First-principles data

Li4RhGeO6 (#5) / r2SCAN / Neel temperature: 29 K / MFA critical temperature Tc: 46 K / paramagnetic Curie temperature θp: 40 K / magnon energy bandwidth: 45 meV / largest spin-wave velocity: 3.9 km/s / lowest magnon propagation speed: 1.0 km/s
BaCrSn2F8 (#2) / r2SCAN+U+rVV10 / Neel temperature: 3.8 K / MFA critical temperature Tc: 7.4 K / paramagnetic Curie temperature θp: -1.4 K / magnon energy bandwidth: 1.3 meV / largest spin-wave velocity: 0.44 km/s / lowest magnon propagation speed: 0.09 km/s
RbFeTe2 (#15) / r2SCAN / Neel temperature: 342 K / MFA critical temperature Tc: 1480 K / paramagnetic Curie temperature θp: -1620 K
TlMnSnCl5 (#15) / r2SCAN+U+rVV10 / Neel temperature: 2.1 K / MFA critical temperature Tc: 4.2 K / paramagnetic Curie temperature θp: -5.4 K / magnon energy bandwidth: 0.50 meV